Formula & Symmetry & Functional & Result \\
\hline
Na4Ni7(PO4)6 & Cm & r2SCAN+U & hole effective mass along b 4.4 mₑ; hole band mass in a direction inclined at 2° to [100] 7.3 mₑ \\
SrSeO₄ & Cmce, orthorhombic & r2SCAN & a-axis hole effective mass 4.6 mₑ; hole effective mass along b 4.7 mₑ; hole effective mass along c 7.2 mₑ \\
Li6Ni2O7 & P-1 & r2SCAN+U & hole effective mass along a direction 16° from [11̄1̄] 1.5 mₑ; hole effective mass along a direction 7° from [011̄] 4.0 mₑ; hole effective mass along a direction 15° from [110] 11 mₑ \\
PtGeO₄ & P2/m, monoclinic & r2SCAN & hole effective mass along a direction 4° from [101̄] 0.97 mₑ; hole effective mass along b 2.0 mₑ; hole effective mass along a direction 5° from [101] 2.2 mₑ \\
strontium tin iodide (Sr₂SnI₆) & C2/m, monoclinic & r2SCAN+rVV10 & hole effective mass along b 0.96 mₑ; m_h at 2° to the (001) plane normal 1.4 mₑ; hole band mass in a direction inclined at 2° to [100] 1.8 mₑ \\
potassium indium bromide (KIn₂Br₃) & I4/mmm, tetragonal & r2SCAN+rVV10 & in-plane (ab) hole effective mass 0.29 mₑ; hole effective mass along c 24 mₑ \\
strontium platinum oxide (Sr₂Pt₃O₈) & C2/m, monoclinic & r2SCAN & hole band mass in a direction inclined at 9° to [100] 2.0 mₑ; hole effective mass along b 5.3 mₑ; m_h at 9° to the (001) plane normal 5.9 mₑ \\
C9H9Br3 & P-1 & r2SCAN+rVV10 & hole effective mass at 24 degrees from the direction perpendicular to the bc plane 4.0 mₑ; m_h* (8° from c) 4.6 mₑ; effective hole mass at 9 degrees from the direction perpendicular to the a–c plane 18 mₑ \\
Li2BeB2O5 & C2/c & r2SCAN & m_h at 16° to the (001) plane normal 2.9 mₑ; hole band mass in a direction inclined at 16° to [100] 9.3 mₑ; hole effective mass along b 10 mₑ \\
C₁₄H₁₂FNO₂ & Pc, monoclinic & r2SCAN+rVV10 & hole effective mass along c 5.6 mₑ; hole effective mass along b 26 mₑ \\
barium magnesium arsenide (BaMg₂As₂) & I4/mmm, tetragonal & r2SCAN+rVV10 & in-plane (ab) hole effective mass 0.99 mₑ; hole effective mass along c 0.29 mₑ \\
RbH₂I₃O₉ & P1, triclinic & r2SCAN & hole effective mass along a direction 23° from [111̄] 2.5 mₑ; hole effective mass along a direction 6° from [111] 5.7 mₑ; hole effective mass along a direction 5° from [11̄0] 7.6 mₑ \\